Simulation summary

Na2NpO6Y in P21/c, #14 | r2SCAN shifted to the HSE06 gap + SOC | direct optical absorption onset E_onset at 1 μm⁻¹ 2.88 eV | theoretical onset energy in excess of the band gap E_g 0.05 eV | direct optical absorption onset E_onset at 10 μm⁻¹ 4.15 eV | α at 589 nm (direct transitions only) 0.00 per μm | ideal solar cell efficiency for a 0.5 μm thick absorber with direct absorption only 5.4 %
C15H22AlNO in P-1, #2 | r2SCAN+rVV10 shifted to the HSE06 gap | direct optical absorption onset E_onset at 1 μm⁻¹ 4.11 eV | theoretical onset energy in excess of the band gap E_g 0.03 eV | direct optical absorption onset E_onset at 10 μm⁻¹ 4.17 eV | α at 589 nm (direct transitions only) 0.00 per μm | ideal solar cell efficiency for a 0.5 μm thick absorber with direct absorption only 0.0 %